formula  symmetry  functional  cell volume V [Å³]  number of atoms in the cell
AgB3O5  Pna21  r2SCAN  363.2  36